According to DFT-PBEsol, Sn1 Te3 (space group P4/mmm, no. 123) has a unit cell volume of 124.7 Å³ and a number of atoms in the cell of 4. According to DFT (LDA), K1 Rb3 Se2 (space group P-4m2, no. 115) has a unit-cell volume of 229.8 Å³ and a number of atoms in the cell of 6. At the PET-OMAD-S (machine-learned potential) level, Bi2 Ca1 Mg2 (space group P-3m1, no. 164) shows a unit cell volume of 147.2 Å³ and a number of atoms in the cell of 5. According to PET-OMat-S (machine-learned potential), La3Pb (space group Pm-3m) has a unit cell volume of 131.2 Å³ and a number of atoms in the cell of 4. At the DFT-r2SCAN level, magnesium oxide (space group P63mc, no. 186) shows a volume of the unit cell (8 atoms) of 94.91 Å³. According to MACE-MPA-0 (machine-learned potential), CdMn3Te4 (space group P-3m1) has a volume of the unit cell (Z = 1) of 206.6 Å³. At the PET-MAD-S 1.6 (machine-learned potential) level, As4 B2 Ga3 Sb1 (space group R3m, no. 160) shows a unit cell volume (hexagonal axes, 30 atoms) of 600.3 Å³. According to DFT-r2SCAN, B18 F2 Li5 Mg2 Na1 V8 (space group P3m1, no. 156) has a unit cell volume (36 atoms) of 360.0 Å³. According to DFT-r2SCAN, Al2 Ta1 (space group I41/amd, no. 141) has a volume of the conventional unit cell of 382.3 Å³ and a number of atoms in the cell of 24. According to PBEsol+D4, Cs1 Li2 Rb1 S2 (space group P4mm, no. 99) has a unit cell volume of 141.1 Å³ and a number of atoms in the cell of 6. At the HSE12 level, Ag2 P1 Sb1 Sr2 (space group P-6m2, no. 187) shows a conventional cell volume of 156.7 Å³, a number of formula units Z of 1 and a volume per atom of 26.12 Å³. According to r2SCAN+SOC, tantalum monoxide (space group R-3m, no. 166) has a cell volume V (hexagonal axes) of 65.92 Å³ and a number of atoms in the cell of 6. At the DFT-PBEsol level, Ge3 Hf5 (space group P63/mcm, no. 193) shows a unit cell volume of 297.1 Å³ and a number of formula units Z of 2. At the DFT-HSE06 level, Ca1 Hf1 Sb1 (space group P4/nmm, no. 129) shows a cell volume V (6 atoms) of 157.4 Å³. At the DFT-PBEsol level, Bi1 Ca2 Mg1 Sb1 (space group Cmc21, no. 36) shows a volume of the conventional unit cell (Z = 4) of 589.3 Å³. At the optB88-vdW level, C3 Ge2 Sn5 (space group P3m1, no. 156) shows a unit-cell volume (Z = 1) of 213.5 Å³.